Simulation summary

With DFT-r2SCAN, we obtain for trigonal Mg2Sc7 (No. 162) a shear modulus G of 23.8 GPa, a Young's modulus of elasticity of 61.9 GPa, a Poisson ratio (ν) of 0.30, a mass per unit volume of 2.72 g/cm³, a bulk modulus −V(∂P/∂V) of 51.5 GPa and an elastic anisotropy index Aᵁ of 4.7.

Calculations on orthorhombic Tl5Ce3 (No. 63) with DFT-r2SCAN yield a Drude plasma energy ħΩ_p of 2.15 eV, a Fermi velocity v_F (rms) of 2.80 ×10⁵ m/s, a bulk resistivity × electron mean free path of 31.7 ×10⁻¹⁶ Ω m², a min. plasma freq. of 1.91 eV, a maximum plasma frequency of 2.35 eV and a ρ_0λ along the best axis of 27.2 ×10⁻¹⁶ Ω m².

With r2SCAN+rVV10, we obtain for amorphous Ge15Si21Te56Se8 (remark: a learned potential made the glass; this method failed its lab check; its conductivities tend to be low) a thermal conductivity (Allen-Feldman, 300 K) of 0.123 W/m-K and a thermal diffusivity at 300 K of 0.106 mm²/s.

Calculations on orthorhombic MoNbTaZrS8 (No. 25) with HSE06+D3(BJ) yield an average DOS within approximately ±0.4 eV of the Fermi level of 0.202 states/eV per atom, a spin polarisation near the Fermi level of 29.91 % and a highest spin magnetic moment among all atomic sites of 0.444 μ_B.

Calculations on monoclinic SbSe3 (No. 5) with r2SCAN+rVV10 yield a ΔE_f of -0.09 eV per atom.

Calculations on KAg3Te2 (P-1) (no spin) with r2SCAN+rVV10 yield a mass per unit volume of 6.32 g/cm³ and a cohesive energy of 3.01 eV per atom.

Calculations on monoclinic TaSrRb2O3N (No. 7) with an estimate of Ce³⁺'s light (r2SCAN+U ΔSCF and a learned potential's force constants, scaled to measurement) yield an estimated Ce³⁺ 5d–4f photoluminescence (PL) energy of 1.86 eV.

Calculations on monoclinic BiLuO4 (No. 15) with DFT-HSE06 yield a computed smallest valence-to-conduction band separation at the same k-point of 2.11 eV, a computed electronic band gap E_g with SOC included of 2.07 eV and a computed lowest direct bandgap including spin-orbit interaction of 2.14 eV.

With DFT-PBEsol, we obtain for CsAlSi (P63/mmc) a lowest Γ-point phonon frequency excluding acoustic modes (imaginary reported as negative) of 37.61 cm⁻¹.

With r2SCAN with HSE06 band edges, we obtain for a Cu vacancy in monoclinic SnCdCu2Se3S (No. 8) an acceptor level (0/−1) above E_v of 0.04 eV and an acceptor level (0/−1) below E_c of 0.70 eV.

Calculations on cubic Zn6Hf6O (No. 227) with DFT-r2SCAN yield a 450 nm reflectance of 51 %, a 550 nm reflectance of 51 %, a 633 nm reflectance of 53 % and a 650 nm reflectance of 52 %.

Calculations on BaSrGdSbO6 (P-1) with DFT-r2SCAN yield a ΔE_f of -2.89 eV per atom.